DFT results

Formula  Symmetry  Method  Result
hexagonal InGaO<sub>3</sub>  No. 194  PBE+D3  cell volume 119.6 Å³; number of atoms in the cell 10
Mg<sub>2</sub>SSe  No. 115  mBEEF  cell volume 97.05 Å³; number of formula units Z 1
CoZn  No. 227  r²SCAN  cell volume (16 atoms) 194.7 Å³
Li<sub>2</sub>CdIn  No. 216  DFT-LDA  cell volume 279.1 Å³; number of formula units Z 4
Sr<sub>2</sub>BiTaO<sub>6</sub>  No. 14  r²SCAN  cell volume (20 atoms) 293.8 Å³
CaZnGe  No. 194  WC  cell volume 126.7 Å³; number of atoms in the cell 6; volume per atom 21.12 Å³
LiMgInO3  Imm2  GGA-PBEsol  cell volume (12 atoms) 123.0 Å³
TiAs<sub>2</sub>O<sub>6</sub>F<sub>2</sub>  No. 147  SevenNet-l3i5+D3(BJ) (machine-learned potential)  cell volume (Z = 1) 158.5 Å³